r2SCAN meta-GGA gives hexagonal C40 TiSi2(10-10) surface (outermost layer half a layer of Ti, subsurface 2 Si) a Δz of surface Ti (positive away from the slab center) of -0.24 Å.